triclinic CuTa2O6 (copper(II) tantalate) (No. 2) by HSE12s (remark: not the ground state) → net moment 1.00 μB/formula unit